DFT results

Mn2ZrGe2 [I4/mmm]
functional: r2SCAN+rVV10
remark: doubtful: it includes the strain energy of another functional's geometry
formation energy from the elements: -0.5 eV atom⁻¹

monoclinic strontium lanthanum yttrium telluride (Sr3La2YTe6) [C2/m, #12]
functional: r2SCAN+rVV10
formation energy from the elements: -1.9 eV atom⁻¹

monoclinic Cu2 Se3 Si1 [Cc, #9]
functional: PET-OMat-S (machine-learned potential)
formation energy from the elements: -0.3 eV atom⁻¹

Sc6Se3TeO2 [C2/m]
functional: TM
remark: doubtful: it includes the strain energy of another functional's geometry
formation energy from the elements: -1.8 eV atom⁻¹

monoclinic ordered AlSCl0.5Br0.5 [Cm, #8]
functional: r2SCAN+D3(BJ)
formation energy from the elements: -1.5 eV atom⁻¹

hexagonal tungsten niobium sulfide (WNbS4) [P-6m2, #187]
functional: PET-OMAD-S (machine-learned potential)
remark: doubtful: it includes the strain energy of another functional's geometry
formation energy from the elements: -1.0 eV atom⁻¹

NiAl2Cu3 [Pmmm]
functional: HSE06
formation energy from the elements: -0.3 eV atom⁻¹

monoclinic CH8BeF4LiNO [P2_1/c, #14]
functional: r2SCAN+rVV10
formation energy from the elements: -1.5 eV atom⁻¹

rhombohedral tantalum tungsten sulfide (TaWS4) [R3m, #160], 1 + 1 superlattice
functional: SCAN
remark: doubtful: it includes the strain energy of another functional's geometry
formation energy from the elements: -1.0 eV atom⁻¹

Rb5HCl4 [Immm]
functional: r2SCAN+rVV10
formation energy from the elements: -1.9 eV atom⁻¹

cubic Hf-Co-Mg compound Hf2CoMg [F-43m, #216]
functional: PET-OMat-S (machine-learned potential)
formation energy from the elements: 0.3 eV atom⁻¹

rhombohedral strontium ruthenium copper oxide (Sr2RuCuO6) [R3, #146]
functional: PBEsol
formation energy from the elements: -1.8 eV atom⁻¹

cubic V-Pt-Al compound VPt2Al [Fm-3m, #225]
functional: BLYP
remark: doubtful: it includes the strain energy of another functional's geometry
formation energy from the elements: -0.6 eV atom⁻¹

rhombohedral Ba2 O6 Te1 Zn1 [R-3m, #166]
functional: r2SCAN+rVV10
formation energy from the elements: -2.3 eV atom⁻¹

monoclinic Ag1 Cs10 Cu4 Nb4 Sb1 Te20 [C2, #5]
functional: r2SCAN
formation energy from the elements: -0.8 eV atom⁻¹

MnNiCu2 [P4/mmm]
functional: r2SCAN
formation energy from the elements: -0.1 eV atom⁻¹

Na4MgIn3 [P-4m2]
functional: r2SCAN
formation energy from the elements: -0.2 eV atom⁻¹

alpha-WB [I41/amd]
functional: PBEsol
formation energy from the elements: -0.4 eV atom⁻¹
lab value: formation enthalpy = -66.1 kJ/mol (tetragonal, 298 K)

monoclinic Co1 O5 Sr1 Te1 [C2/c, #15]
functional: r2SCAN+U
formation energy from the elements: -1.9 eV atom⁻¹

orthorhombic zirconium thallium sulfide (Zr3TlS) [Cmcm, #63]
functional: r2SCAN
formation energy from the elements: -0.9 eV atom⁻¹

orthorhombic Ca-Sc-Ni compound CaScNi [Cmcm, #63]
functional: r2SCAN
formation energy from the elements: -0.2 eV atom⁻¹

triclinic Cr1 O7 P2 Ra1 [P-1, #2]
functional: r2SCAN+U
formation energy from the elements: -2.7 eV atom⁻¹

K3Y3RhO8 [R-3m]
functional: r2SCAN
formation energy from the elements: -2.6 eV atom⁻¹

rhombohedral cerium scandium nitride (Ce3Sc4N8) [R-3m, #166]
functional: r2SCAN
formation energy from the elements: -1.6 eV atom⁻¹